DFT results

When Ca3Au2Sn (P4/mmm, no. 123) is calculated with DFT-r2SCAN, the elastic constant (C11) is 80.4 GPa, the elastic constant (C12) is 34.9 GPa, the elastic constant (C13) is 37.9 GPa, the elastic constant (C33) is 83.0 GPa, the elastic constant (C44) is 31.7 GPa and the elastic constant (C66) is 25.0 GPa. When CaGeSiO5 (C2/c, no. 15) is calculated with DFT-r2SCAN, the elastic constant (C46) is 31.7 GPa. We ran r2SCAN+rVV10 on C4H20MnN4Te2 (C2/c) and found that its elastic constant (C11) is 24.1 GPa, its elastic constant (C12) is 5.2 GPa, its elastic constant (C13) is 8.6 GPa, its elastic constant (C22) is 26.2 GPa, its elastic constant (C23) is 10.6 GPa and its elastic constant (C33) is 24.8 GPa. When C2H9FeNO7P2 (P-1, no. 2) is calculated with r2SCAN+U+rVV10, the elastic constant (C45) is -1.7 GPa, the elastic constant (C46) is -2.4 GPa and the elastic constant (C56) is -5.2 GPa. We ran r2SCAN+U+rVV10 on Mn3TiO8 (R-3m, no. 166) and found that its elastic constant (C11) is 376 GPa, its elastic constant (C12) is 71.6 GPa, its elastic constant (C13) is 23.9 GPa, its elastic constant (C33) is 47.3 GPa, its elastic constant (C44) is 14.7 GPa and its elastic constant (C14) is 4.3 GPa. We ran r2SCAN+rVV10 on NiCoP2S6 (C2, no. 5) and found that its elastic constant (C11) is 146 GPa, its elastic constant (C12) is 40.9 GPa, its elastic constant (C13) is 6.8 GPa, its elastic constant (C22) is 148 GPa, its elastic constant (C23) is 7.4 GPa and its elastic constant (C33) is 37.7 GPa. When YMg14Ga (Amm2, no. 38) is calculated with DFT-r2SCAN, the elastic constant (C44) is 3.7 GPa, the elastic constant (C55) is 20.0 GPa and the elastic constant (C66) is 14.6 GPa. When SrCaSn2O6 (Pmc21, no. 26) is calculated with DFT-r2SCAN, the elastic constant (C11) is 281 GPa, the elastic constant (C12) is 107 GPa, the elastic constant (C13) is 102 GPa, the elastic constant (C22) is 265 GPa, the elastic constant (C23) is 116 GPa and the elastic constant (C33) is 276 GPa. When cubic struvite analogue CsMgAsO4·6H2O is calculated with DFT-r2SCAN (remark: elastically unstable), the elastic constant (C11) is 50.0 GPa, the elastic constant (C12) is 44.5 GPa and the elastic constant (C44) is -0.8 GPa. We ran r2SCAN+U on MgAl2VO6 (P1, no. 1) and found that its elastic constant (C44) is 110 GPa, its elastic constant (C55) is 105 GPa, its elastic constant (C66) is 128 GPa, its elastic constant (C14) is -18.8 GPa, its elastic constant (C15) is 3.5 GPa and its elastic constant (C16) is 1.4 GPa. We ran r2SCAN+rVV10 on Y2CoC (Immm, no. 71) and found that its elastic constant (C11) is 152 GPa, its elastic constant (C12) is 33.3 GPa, its elastic constant (C13) is 45.6 GPa, its elastic constant (C22) is 232 GPa, its elastic constant (C23) is 26.5 GPa and its elastic constant (C33) is 85.6 GPa. When Sr2Pt2Sb (C2/c, no. 15) is calculated with r2SCAN+rVV10, the elastic constant (C46) is 0.6 GPa. We ran r2SCAN+rVV10 on BaSrAs6 (Cm, no. 8) and found that its elastic constant (C11) is 81.1 GPa, its elastic constant (C12) is 27.7 GPa, its elastic constant (C13) is 31.2 GPa, its elastic constant (C22) is 88.2 GPa, its elastic constant (C23) is 17.9 GPa and its elastic constant (C33) is 71.1 GPa. We ran DFT-r2SCAN on BaRhPt (Imma, no. 74) and found that its elastic constant (C44) is 55.5 GPa, its elastic constant (C55) is 57.3 GPa and its elastic constant (C66) is 39.5 GPa. We ran DFT-r2SCAN on Zr2Al3 (P4/m, no. 83) and found that its elastic constant (C16) is -0.7 GPa. We ran DFT-r2SCAN on CrV3S6 (P-1, no. 2) and found that its elastic constant (C11) is 146 GPa, its elastic constant (C12) is 33.8 GPa, its elastic constant (C13) is 36.4 GPa, its elastic constant (C22) is 137 GPa, its elastic constant (C23) is 40.1 GPa and its elastic constant (C33) is 121 GPa. When WMoO6 (Amm2, no. 38) is calculated with DFT-r2SCAN, the elastic constant (C44) is 41.8 GPa, the elastic constant (C55) is 65.0 GPa and the elastic constant (C66) is 64.2 GPa. We ran DFT-r2SCAN on Sr3Cu2Ga4 (C2/m, no. 12) and found that its elastic constant (C44) is 27.5 GPa, its elastic constant (C55) is 19.1 GPa, its elastic constant (C66) is 29.1 GPa, its elastic constant (C15) is 1.3 GPa, its elastic constant (C25) is -12.3 GPa and its elastic constant (C35) is 6.7 GPa. When Rb2NaNpF6 (P-1) is calculated with DFT-r2SCAN, the elastic constant (C44) is 17.0 GPa, the elastic constant (C55) is 5.4 GPa, the elastic constant (C66) is 6.9 GPa, the elastic constant (C14) is -4.4 GPa, the elastic constant (C15) is 0.8 GPa and the elastic constant (C16) is 0.0 GPa. We ran DFT-r2SCAN on CeV2Al20 (Fd-3m, no. 227) and found that its elastic constant (C11) is 187 GPa, its elastic constant (C12) is 59.5 GPa and its elastic constant (C44) is 79.1 GPa. When SrZnCo2F8 (P2/m, no. 10) is calculated with r2SCAN+U, the elastic constant (C46) is 13.4 GPa. We ran DFT-r2SCAN on CsNa2Cl3·2H2O (C2/c, no. 15) and found that its elastic constant (C11) is 39.2 GPa, its elastic constant (C12) is 16.3 GPa, its elastic constant (C13) is 17.3 GPa, its elastic constant (C22) is 33.8 GPa, its elastic constant (C23) is 13.0 GPa and its elastic constant (C33) is 30.4 GPa. When AlSiO3(OH) (P21/c, no. 14) is calculated with DFT-r2SCAN, the elastic constant (C11) is 261 GPa, the elastic constant (C12) is 2.0 GPa, the elastic constant (C13) is 169 GPa, the elastic constant (C22) is 212 GPa, the elastic constant (C23) is 123 GPa and the elastic constant (C33) is 498 GPa. We ran DFT-r2SCAN on Y4Mg3Zn (P4/mmm) and found that its elastic constant (C11) is 70.9 GPa, its elastic constant (C12) is 33.9 GPa, its elastic constant (C13) is 39.3 GPa, its elastic constant (C33) is 61.3 GPa, its elastic constant (C44) is 48.0 GPa and its elastic constant (C66) is 41.7 GPa.